First-principles data

cubic Zr3Ni6Si2 (zirconium nickel silicide) (space group Im-3m)
functional: DFT-r2SCAN
intraband plasma frequency: 2.28 eV
RMS Fermi velocity: 1.84 ×10⁵ m/s
bulk resistivity × electron mean free path: 19.6 ×10⁻¹⁶ Ω m²
spin polarisation of the current: -9 %

Zr4NbN4 (space group I4/m)
functional: DFT-r2SCAN
intraband plasma frequency: 3.60 eV
RMS Fermi velocity: 4.45 ×10⁵ m/s
bulk resistivity × electron mean free path: 18.7 ×10⁻¹⁶ Ω m²
minimum plasma frequency: 2.74 eV
max. plasma freq.: 3.96 eV
ρλ product along the best axis: 15.5 ×10⁻¹⁶ Ω m²